At the r2SCAN meta-GGA level, MgRuF6 (R-3) shows a maximum local spin magnetic moment μ_spin within a sphere of 1.19 μB. At the r2SCAN meta-GGA level, Mn3Pt12Sb (P4/mmm) shows a maximum local spin magnetic moment μ_spin within a sphere of 4.12 μB. At the r2SCAN meta-GGA level, MnCrNbTe4 (Cm) shows a maximum local spin magnetic moment μ_spin within a sphere of 4.21 μB. At the r2SCAN meta-GGA level, HfFeAl4 (Pmma) shows a maximum local spin magnetic moment μ_spin within a sphere of 0.86 μB. According to r2SCAN+rVV10, Ba2MnHfTe5 (Cmc21) has a maximum local spin magnetic moment μ_spin within a sphere of 4.23 μB and a min E(other magnetic orders) − min E(altermagnetic orders) of -28 meV per magnetic atom. According to r2SCAN meta-GGA, Sc4FeTe (C2/c) has a maximum local spin magnetic moment μ_spin within a sphere of 1.87 μB. According to r2SCAN meta-GGA, Ba2Ni2CuN2 (Cmce) has a maximum local spin magnetic moment μ_spin within a sphere of 0.47 μB. According to r2SCAN+U, ScCr3O9 (Cc) has a maximum local spin magnetic moment μ_spin within a sphere of 0.80 μB, a mean spin splitting ⟨ΔEs⟩ of the filled bands (topmost 1 eV) of 0.017 eV, an avg. spin splitting (CBM to CBM + 1 eV) of 0.014 eV and a min E(other magnetic orders) − min E(altermagnetic orders) of 0.9 meV per magnetic atom. At the r2SCAN+U level, Sr3Mn2VO9 (P2/c) shows a maximum local spin magnetic moment μ_spin within a sphere of 2.98 μB. According to r2SCAN meta-GGA, CeIr2Si2 (P4/nmm) has a maximum local spin magnetic moment μ_spin within a sphere of 0.65 μB. According to r2SCAN meta-GGA, CaMnOSe (Cmc21) has a maximum local spin magnetic moment μ_spin within a sphere of 3.73 μB and a min E(other magnetic orders) − min E(altermagnetic orders) of -41 meV per magnetic atom. According to r2SCAN+rVV10, MnIrTe4 (P2/m) has a maximum local spin magnetic moment μ_spin within a sphere of 3.68 μB.